DFT results

r2SCAN predicts that Sc7AsS5 (space group #63) has an average Bader volume per Sc atom of 12.0 Å^3, an average Bader volume per As atom of 32.3 Å^3 and an average Bader volume per S atom of 24.7 Å^3. r2SCAN predicts that Sr3CaSn16 (space group Imm2) has an average Bader volume per Sr atom of 19.8 Å^3, an average Bader volume per Ca atom of 15.2 Å^3 and an average Bader volume per Sn atom of 31.1 Å^3. r2SCAN gives NiRh4Pd (space group P4/mmm) an average Bader volume per Ni atom of 10.7 Å^3, an average Bader volume per Rh atom of 14.0 Å^3 and an average Bader volume per Pd atom of 14.3 Å^3. r2SCAN gives SnNiLa4 (space group #11) an average Bader volume per La atom of 28.7 Å^3, an average Bader volume per Ni atom of 26.5 Å^3 and an average Bader volume per Sn atom of 44.8 Å^3. r2SCAN+rVV10 predicts that MnAgRb2S4 (space group #70) has an average Bader volume per Rb atom of 28.8 Å^3, an average Bader volume per Ag atom of 21.0 Å^3, an average Bader volume per Mn atom of 10.2 Å^3 and an average Bader volume per S atom of 31.5 Å^3. r2SCAN+rVV10 predicts that FrSb2Te4 (space group P-1) has an average Bader volume per Fr atom of 42.1 Å^3, an average Bader volume per Sb atom of 28.2 Å^3 and an average Bader volume per Te atom of 41.2 Å^3. r2SCAN gives Sn2Pd4Ca3 (space group #12) an average Bader volume per Ca atom of 14.7 Å^3, an average Bader volume per Pd atom of 26.0 Å^3 and an average Bader volume per Sn atom of 28.0 Å^3. r2SCAN+U predicts that Al3CoO6 (space group #146) has an average Bader volume per Co atom of 7.2 Å^3, an average Bader volume per Al atom of 3.2 Å^3 and an average Bader volume per O atom of 11.4 Å^3. r2SCAN gives Li4UO5 (space group I4/m) an average Bader volume per Li atom of 3.0 Å^3, an average Bader volume per U atom of 13.9 Å^3 and an average Bader volume per O atom of 14.7 Å^3. r2SCAN gives Zr5Ge3N (space group #193) an average Bader volume per Zr atom of 14.6 Å^3, an average Bader volume per Ge atom of 23.8 Å^3 and an average Bader volume per N atom of 12.3 Å^3. r2SCAN+U+rVV10 predicts that Ba2CoBr6 (space group P21/c) has an average Bader volume per Ba atom of 26.7 Å^3, an average Bader volume per Co atom of 11.7 Å^3 and an average Bader volume per Br atom of 36.0 Å^3. r2SCAN predicts that SnSc5 (space group #65) has an average Bader volume per Sc atom of 19.2 Å^3 and an average Bader volume per Sn atom of 40.9 Å^3. r2SCAN gives Ag2LiCl4 (space group #74) an average Bader volume per Li atom of 3.8 Å^3, an average Bader volume per Ag atom of 19.7 Å^3 and an average Bader volume per Cl atom of 28.5 Å^3. r2SCAN+rVV10 predicts that ThK2Br4Cl2 (space group #12) has an average Bader volume per K atom of 23.8 Å^3, an average Bader volume per Th atom of 20.5 Å^3, an average Bader volume per Br atom of 41.6 Å^3 and an average Bader volume per Cl atom of 36.0 Å^3. r2SCAN predicts that Ga2MnV (space group #123) has an average Bader volume per V atom of 11.8 Å^3, an average Bader volume per Mn atom of 12.4 Å^3 and an average Bader volume per Ga atom of 15.6 Å^3. r2SCAN+rVV10 predicts that ScBiTe3 (space group #160) has an average Bader volume per Bi atom of 26.9 Å^3, an average Bader volume per Sc atom of 12.2 Å^3 and an average Bader volume per Te atom of 40.8 Å^3. r2SCAN+rVV10 gives C8H18Cu2I2N2 (space group P21/c) an average Bader volume per N atom of 8.4 Å^3, an average Bader volume per H atom of 6.7 Å^3, an average Bader volume per Cu atom of 16.5 Å^3, an average Bader volume per C atom of 8.0 Å^3 and an average Bader volume per I atom of 50.3 Å^3. r2SCAN predicts that Al3Zr5Mg (space group #193) has an average Bader volume per Mg atom of 7.3 Å^3, an average Bader volume per Zr atom of 19.0 Å^3 and an average Bader volume per Al atom of 26.1 Å^3. r2SCAN predicts that Sc3Au4Sn4 (space group Immm) has an average Bader volume per Sc atom of 13.3 Å^3, an average Bader volume per Au atom of 24.9 Å^3 and an average Bader volume per Sn atom of 24.9 Å^3. r2SCAN predicts that MoZn5Al8 (space group I-4m2) has an average Bader volume per Mo atom of 30.0 Å^3, an average Bader volume per Zn atom of 18.4 Å^3 and an average Bader volume per Al atom of 13.1 Å^3. r2SCAN predicts that SnPdLaLi (space group #216) has an average Bader volume per Li atom of 3.8 Å^3, an average Bader volume per La atom of 22.9 Å^3, an average Bader volume per Pd atom of 24.9 Å^3 and an average Bader volume per Sn atom of 32.7 Å^3. r2SCAN gives MoVB (space group #62) an average Bader volume per V atom of 9.2 Å^3, an average Bader volume per Mo atom of 14.1 Å^3 and an average Bader volume per B atom of 10.4 Å^3. r2SCAN+rVV10 gives Rb5O2I (space group #63) an average Bader volume per Rb atom of 30.2 Å^3, an average Bader volume per O atom of 23.1 Å^3 and an average Bader volume per I atom of 58.1 Å^3. r2SCAN gives Al2CoLa8 (space group #12) an average Bader volume per La atom of 29.1 Å^3, an average Bader volume per Co atom of 25.4 Å^3 and an average Bader volume per Al atom of 35.7 Å^3. r2SCAN predicts that Ti2Ni3CuAl2 (space group P3m1) has an average Bader volume per Ti atom of 10.2 Å^3, an average Bader volume per Ni atom of 18.1 Å^3, an average Bader volume per Cu atom of 16.9 Å^3 and an average Bader volume per Al atom of 7.2 Å^3. r2SCAN predicts that Sn2Mn (space group #140) has an average Bader volume per Mn atom of 14.1 Å^3 and an average Bader volume per Sn atom of 24.6 Å^3. r2SCAN gives Mn2Zr (space group #166) an average Bader volume per Zr atom of 16.2 Å^3 and an average Bader volume per Mn atom of 16.7 Å^3. r2SCAN+rVV10 gives C6H9NO3 (space group Pca21) an average Bader volume per C atom of 7.0 Å^3, an average Bader volume per H atom of 6.2 Å^3, an average Bader volume per O atom of 17.0 Å^3 and an average Bader volume per N atom of 13.8 Å^3. r2SCAN+U predicts that Rb3Cu2CoF9 (space group C2) has an average Bader volume per Rb atom of 21.7 Å^3, an average Bader volume per Cu atom of 9.0 Å^3, an average Bader volume per Co atom of 9.1 Å^3 and an average Bader volume per F atom of 13.1 Å^3. r2SCAN predicts that ordered Hf0.5Zr0.5As (space group #186) has an average Bader volume per Hf atom of 14.2 Å^3, an average Bader volume per Zr atom of 14.6 Å^3 and an average Bader volume per As atom of 25.9 Å^3. r2SCAN predicts that GaInPd4La2 (space group #164) has an average Bader volume per La atom of 21.9 Å^3, an average Bader volume per Pd atom of 22.0 Å^3, an average Bader volume per In atom of 20.7 Å^3 and an average Bader volume per Ga atom of 18.5 Å^3. r2SCAN predicts that Ga3Cu8Sc (space group #156) has an average Bader volume per Sc atom of 10.6 Å^3, an average Bader volume per Cu atom of 12.9 Å^3 and an average Bader volume per Ga atom of 15.6 Å^3.